DFT results

V₂Mo₂SeTe₇ (No. 156) by HSEsol (remark: another spin order may be lower) → total magnetic moment 2.00 μB per formula unit
Na₂MnSnSe₄ (No. 82) by HSE (remark: doubtful: it relaxed to a cell whose proportions differ from the given one's by over 8%) → total magnetic moment 0.00 μB per formula unit
TiWCo3Al3 (R-3m) by DFT-LDA (remark: another spin order may be lower) → total magnetic moment 0.81 μB per formula unit
Sr₂ZnAs₂ (No. 36) by HSE → total magnetic moment 0.00 μB per formula unit
FeO₂ (No. 141) by r2SCAN+U → total magnetic moment 0.00 μB per formula unit
Ti₂Co₄CdSn (No. 166) by r²SCAN → total magnetic moment 0.00 μB per formula unit
Cs₂CeAcSe₄ (No. 10) by r2SCAN+rVV10 → total magnetic moment 0.00 μB per formula unit
NaFeO2 (Pna21) by revPBE+D3 (remark: in its own antiferromagnetic order) → total magnetic moment 0.00 μB per formula unit
Sr₂FeCrSe₆ (No. 225) by AM05 (remark: another spin order may be lower) → total magnetic moment 6.36 μB per formula unit
DyOF (R-3m) by HISS (remark: other calculations of this phase find no net moment) → total magnetic moment 5.00 μB per formula unit
Rb₂NpF₆ (No. 63) by r²SCAN → total magnetic moment 0.00 μB per formula unit
MgCdZn₂S₄ (No. 121) by r²SCAN → total magnetic moment 0.00 μB per formula unit
FeCoPtNi (No. 47) by GGA-PBE → total magnetic moment 5.53 μB per formula unit
Mn₂Bi₃Sb₃O₁₄ (No. 166) by r²SCAN → total magnetic moment 0.00 μB per formula unit
HgSbP (No. 160) by rev-vdW-DF2 → total magnetic moment 0.00 μB per formula unit
Fe₂Co₈Ni (No. 12) by r²SCAN → total magnetic moment 20.97 μB per formula unit
Ti₆V₆Cr₂Cu (No. 69) by r2SCAN+rVV10 (remark: doubtful; another spin order may be lower) → total magnetic moment 6.45 μB per formula unit
MoNi2P3 (P-3m1) by r²SCAN → total magnetic moment 0.00 μB per formula unit
FeCr₇N₈ (No. 10) by r²SCAN → total magnetic moment 0.00 μB per formula unit
Ag₃BiSe₃ (No. 161) by r2SCAN+rVV10 → total magnetic moment 0.00 μB per formula unit
MnAgGe (I4/mmm) by GGA-PBE (remark: another spin order may be lower) → total magnetic moment 3.15 μB per formula unit
Nb4VSi3 (I4/mcm) by r²SCAN (remark: the magnetic order is undecided) → total magnetic moment 0.00 μB per formula unit
GeTe₂ (No. 137) by r2SCAN+rVV10 → total magnetic moment 0.00 μB per formula unit
SrGaO(BO₃) (No. 146) by HSE → total magnetic moment 0.00 μB per formula unit
NbV2In (Fm-3m) by GGA-PBEsol → total magnetic moment 0.00 μB per formula unit
Sr₂ZrRuO₆ (No. 123) by r²SCAN (remark: not the ground state) → total magnetic moment 2.15 μB per formula unit
LiBaInP2 (Pmc21) by HSEsol → total magnetic moment 0.00 μB per formula unit
RbGeClF₂ (No. 11) by r2SCAN+rVV10 → total magnetic moment 0.00 μB per formula unit
tetragonal double perovskite Cs₂AgAuCl₆ by GGA-PBE → total magnetic moment 0.00 μB per formula unit
MgAlNOF₆ (No. 74) by HSE06+D3 → total magnetic moment 0.00 μB per formula unit
K₂EuSiSe₅ (No. 14) by AM05 (remark: in its own antiferromagnetic order) → total magnetic moment 0.00 μB per formula unit
AcOCl (No. 166) by r2SCAN+rVV10 → total magnetic moment 0.00 μB per formula unit